r2SCAN meta-GGA gives Y$_{4}$NiSb (P2$_{1}$/m) a magnetisation of 0.056 T and a spin polarisation at Fermi level of 16 %.

DFT (PBEsol) gives a Zn substitutional on Al in BaPd$_{2}$Al (R$\bar{3}$m) (on 1 of 8 sublattice sites) a substitution energy of 0.63 eV.

DFT-LDA predicts that BaTa$_{2}$O$_{6}$ (C2/m) (remark: doubtful: it includes the strain energy of another functional's geometry) has a formation energy of -3.27 eV/atom.

r2SCAN shifted to the HSE06 gap predicts that Sr2YNbO6 (P21/c) has an onset of direct absorption at 1 per μm of 5.09 eV, a calculated onset above band gap of 0.20 eV, an onset of direct absorption at 10 per μm of 5.26 eV, a direct absorption at 589 nm of 0.00 per μm and an efficiency of an ideal solar cell 0.5 μm thick by direct absorption of 0.0 %.

r2SCAN+rVV10 gives TiSn6F16 (C2/c) an elastic constant (C44) of 17.4 GPa, an elastic constant (C55) of 23.0 GPa, an elastic constant (C66) of 6.6 GPa, an elastic constant (C15) of -3.0 GPa, an elastic constant (C25) of 2.8 GPa and an elastic constant (C35) of 2.8 GPa.

r2SCAN+rVV10 predicts that Y$_{5}$Sb$_{4}$S (Immm) has a width of hyperbolic range of 0.00 eV and a mean interband ε2 from 800 to 2500 nm of 4.5.

r2SCAN meta-GGA gives Ba2Mg3Ge4 (C2/m) a mean Bader basin volume (Ba) of 28.3 Å³, a mean Bader basin volume (Mg) of 8.0 Å³ and a mean Bader basin volume (Ge) of 36.9 Å³.

r2SCAN meta-GGA gives Ba3Ta2O7 (I4/mmm) a rms displacement along one axis at 0 K (Ba) of 0.036 Å, a rms displacement along one axis at 0 K (Ta) of 0.026 Å and a rms displacement along one axis at 0 K (O) of 0.057 Å.

HSE06 hybrid DFT gives ScAuAgGa(1 1 0) surface (F$\bar{4}$3m) (9.2 Å thick film) (remark: doubtful: it includes the strain energy of another functional's geometry) a surface energy of 1.01 J/m2.

r2SCAN with HSE06 band edges predicts that the Be self-interstitial in ZnBe$_{3}$Te$_{4}$ (P$\bar{4}$3m) (at the allowed chemical potentials that minimize its formation energy) (remark: further charges may be stable) has a formation energy with Fermi level at valence band top (charge +2) of 0.68 eV.

r2SCAN with HSE06 band edges gives a C substitutional on P in chalcopyrite-type ZnSiP$_{2}$ (at the allowed chemical potentials that minimize its formation energy) a formation energy with Fermi level at valence band top (charge 0) of 2.53 eV and a formation energy with Fermi level at valence band top (charge -1) of 2.57 eV.

r2SCAN+rVV10 predicts that CsAuPuS$_{3}$ (Cmcm) has an energy above hull of 0.0 meV/atom, a cohesive energy of 4.32 eV/atom and a density of 6.89 g/cm³.

rev-vdW-DF2 gives TaCu$_{2}$Al$_{5}$ (I4/mmm) (under 6 GPa) a density of states within about 0.2 eV of the Fermi level of 0.362 states/eV per atom.

HSE06 hybrid DFT predicts that Zr3Ni7P4 (C2/m) has a calculated band gap of 0.00 eV.

TASK predicts that LiCuSiS$_{3}$ (P1) (1/1 SL) (remark: doubtful) has a hole mass (harmonic mean over directions) of 0.923 m_e.

r2SCAN meta-GGA predicts that Sc$_{4}$MoSi$_{3}$ (I4/mcm) has a states at the Fermi level of 0.70 per eV per atom.

r2SCAN+U predicts that barbosalite (Fe$_{3}$(PO$_{4}$)$_{2}$(OH)$_{2}$) (evaluated at temperature T = 600 K) has a median free path (heat carriers) of 4.6 nm, a median speed (heat carriers) of 3.1 km/s and a median lifetime (heat carriers) of 1.3 ps.

HSE06 + spin-orbit coupling gives holes in Cu2MoS4 (P-42m) a Seebeck coefficient at 900 K (doping 1e+18 per cm³) of 756 μV/K, a Seebeck coefficient at 900 K (doping 1e+19 per cm³) of 558 μV/K, a Seebeck coefficient at 900 K (doping 1e+20 per cm³) of 362 μV/K and a Seebeck coefficient at 900 K (doping 1e+21 per cm³) of 177 μV/K.

HSE06 hybrid DFT predicts that C on Al's site next to C on O's site in alpha-Al2O3 (R-3c) (remark: C_Al–C_O(+5) may not be converged; the host may rearrange around C_Al–C_O(+5); a level of C_Al–C_O may be missing) has a net spin moment (charge +5) of 0 μB.

r2SCAN meta-GGA predicts that YMn2Ge2 (No. 139) has a field gradient Vzz (Ge) of 9.17 ×10²¹ V/m², a field gradient's asymmetry (Ge) of 0.00, a quadrupole coupling size (Ge) of 43.4 MHz and a highest NQR line (Ge) of 7.24 MHz.

r2SCAN meta-GGA predicts that Zr10CoBi6 (P-31m) has a mean Bader basin volume (Zr) of 17.9 Å³, a mean Bader basin volume (Co) of 21.7 Å³ and a mean Bader basin volume (Bi) of 31.6 Å³.

r2SCAN meta-GGA predicts that VNi (Pmma) (remark: The state that began with all its spins parallel has moments of quite other sizes, and lies 51 meV per spin above this order in r2SCAN, which is far less than in the model. So its spins don't follow the model, and none of these values can be relied on) has a Curie Weiss temperature of -279 K.

r2SCAN meta-GGA gives CuPt-ordered InGaP2 (R3m) (at 300 K) a lattice thermal conductivity (a) of 46 W/(m K), a lattice thermal conductivity (b) of 46 W/(m K) and a lattice thermal conductivity (c) of 42 W/(m K).

MACE-MPA-0 (machine-learned potential) gives Gd3ScC (Pm-3m) (on the lattice of Gd3ScO) a lowest optical phonon at the zone centre (negative if imaginary) of 79.93 cm⁻¹.

r2SCAN+rVV10 gives CsNa$_{2}$Pb$_{2}$Br$_{7}$ (I4/mmm) a quadrupole coupling size (Na) of 0.067 MHz, a highest NQR line (Na) of 0.033 MHz, a field gradient Vzz (Pb) of -2.70 ×10²¹ V/m² and a field gradient's asymmetry (Pb) of 0.00.

r2SCAN meta-GGA predicts that Sc$_{4}$CBi$_{2}$N (P$\bar{3}$m1) has a states at the Fermi level of 0.46 per eV per atom.

r2SCAN meta-GGA predicts that ZrRhB$_{4}$ (Pbam) (remark: metallic, and in good metals electrons carry most of the heat) has a bulk over shear modulus of 1.83, a longitudinal sound speed of 8.08 km/s, a transverse sound speed of 4.54 km/s, a mean sound speed of 5.06 km/s, a Debye temperature of 710 K and a minimum lattice thermal conductivity of 2.1 W/(m K).

r2SCAN+rVV10 gives ScTi$_{4}$Te$_{8}$ (R$\bar{3}$m) a nearest neighbours (Ti–Te) of 2.77 Å and a nearest neighbours (Sc–Te) of 2.85 Å.

r2SCAN meta-GGA gives Ni$_{7}$AlAs$_{2}$Te$_{2}$ (I4/mmm) a quadrupole coupling size (As) of 42.8 MHz and a highest NQR line (As) of 21.4 MHz.

r2SCAN+rVV10 gives Nb$_{3}$SBr$_{7}$ (P3m1) (evaluated at temperature T = 300 K) a frequency below which heat is carried in 100 nm grains (50%) of 46 cm-1 and a frequency below which heat is carried in 100 nm grains (90%) of 110 cm-1.

PBEsol + spin-orbit coupling gives Y$_{2}$HfN$_{3}$ (Immm) a superconducting gap of 0.050 meV, a London penetration depth of 44 nm, a coherence length of 2700 nm, a Sommerfeld coefficient with phonon enhancement of 3.4 mJ/(K² mol of formula units), a states of both spins at Fermi level of 0.18 per eV per atom and a plasma energy of 5.3 eV.

HSE06 + spin-orbit coupling predicts that GaN/In$_{0.25}$Al$_{0.1875}$Ga$_{0.5625}$N (substrate: GaN(0001)) (remark: this method failed a lab check: barrier for holes) has a hole barrier from the first layer into the second of -0.079 eV.